Calculated properties

r²SCAN run on Ca2Ta2O6F (space group Fd-3m), (110) surface, ending in half a plane of O over half a plane of CaTa, half a plane of O and CaTaO2F finished: work function Φ = 2.6 eV
PBEsol run on LaPdAgSn2 (space group P4/nmm), (100) surface, 9.1 Å film finished: work function Φ = 4.1 eV
BEEF-vdW run on rhombohedral AlZnAg2Y4(10-10) (space group R-3m, No. 166), 7.3 Å thick layer finished: work function Φ = 3.5 eV
r²SCAN run on cubic Mg23La6Sb(100) (space group Fm-3m, No. 225), terminated by 4 Mg, with La4Mg3Sb beneath finished: work function Φ = 3.7 eV